Calculated properties

- Ag4SbSe in P4/mmm: r2SCAN meta-GGA average QTAIM atomic volume of Ag 20.9 Å3, average QTAIM atomic volume of Sb 25.9 Å3, average QTAIM atomic volume of Se 24.5 Å3
- C₁₁H₁₇N₃O₄S in P1̄: r2SCAN+rVV10 average QTAIM atomic volume of C 9.0 Å3, average QTAIM atomic volume of H 5.2 Å3, average QTAIM atomic volume of O 15.0 Å3, average QTAIM atomic volume of N 14.5 Å3, average QTAIM atomic volume of S 31.1 Å3
- HgTlCsS₂ in P2/c: r2SCAN+rVV10 average QTAIM atomic volume of Cs 39.0 Å3, average QTAIM atomic volume of Tl 29.2 Å3, average QTAIM atomic volume of Hg 24.8 Å3, average QTAIM atomic volume of S 32.5 Å3
- K₂PoCl₆ in P2₁/c: r2SCAN+rVV10 average QTAIM atomic volume of K 21.3 Å3, average QTAIM atomic volume of Po 18.3 Å3, average QTAIM atomic volume of Cl 33.7 Å3
- ThCuTlSe₃ in Cmcm: r2SCAN+rVV10 average QTAIM atomic volume of Tl 29.9 Å3, average QTAIM atomic volume of Cu 14.7 Å3, average QTAIM atomic volume of Th 21.4 Å3, average QTAIM atomic volume of Se 31.9 Å3
- GaMg₁₄Ca in Amm2: r2SCAN meta-GGA average QTAIM atomic volume of Ca 15.5 Å3, average QTAIM atomic volume of Mg 21.6 Å3, average QTAIM atomic volume of Ga 44.0 Å3
- AgZnGaTe3 in Cm: r2SCAN+rVV10 average QTAIM atomic volume of Ag 24.9 Å3, average QTAIM atomic volume of Zn 17.0 Å3, average QTAIM atomic volume of Ga 18.3 Å3, average QTAIM atomic volume of Te 39.0 Å3
- BiSnLa₆ in P4/mmm: r2SCAN meta-GGA average QTAIM atomic volume of La 29.1 Å3, average QTAIM atomic volume of Sn 41.4 Å3, average QTAIM atomic volume of Bi 42.6 Å3
- Cu₅Ge in Cmmm: r2SCAN meta-GGA average QTAIM atomic volume of Cu 11.5 Å3, average QTAIM atomic volume of Ge 14.6 Å3
- NbCe₄O₁₀ in R3̄m: r2SCAN+U average QTAIM atomic volume of Ce 15.2 Å3, average QTAIM atomic volume of Nb 9.3 Å3, average QTAIM atomic volume of O 12.4 Å3
- AlInAu₂Pd₂Ti₂ in P4̄m2: r2SCAN meta-GGA average QTAIM atomic volume of Ti 10.3 Å3, average QTAIM atomic volume of Pd 20.2 Å3, average QTAIM atomic volume of Au 23.0 Å3, average QTAIM atomic volume of In 17.1 Å3, average QTAIM atomic volume of Al 7.3 Å3
- Ga₂RuHf₆ in P6̄2m: r2SCAN meta-GGA average QTAIM atomic volume of Hf 17.6 Å3, average QTAIM atomic volume of Ru 24.3 Å3, average QTAIM atomic volume of Ga 23.2 Å3
- Y₃BS₂ in Fddd: r2SCAN meta-GGA average QTAIM atomic volume of Y 15.1 Å3, average QTAIM atomic volume of B 25.1 Å3, average QTAIM atomic volume of S 27.4 Å3
- SnGe₂F₆ in C2/c: r2SCAN+rVV10 average QTAIM atomic volume of Sn 20.5 Å3, average QTAIM atomic volume of Ge 18.8 Å3, average QTAIM atomic volume of F 14.2 Å3
- FeZr₆Se₂ in P6̄2m: r2SCAN meta-GGA average QTAIM atomic volume of Zr 17.7 Å3, average QTAIM atomic volume of Fe 20.7 Å3, average QTAIM atomic volume of Se 24.1 Å3
- C₁₆H₁₄O₂ in P2₁: r2SCAN+rVV10 average QTAIM atomic volume of C 10.6 Å3, average QTAIM atomic volume of H 6.3 Å3, average QTAIM atomic volume of O 16.3 Å3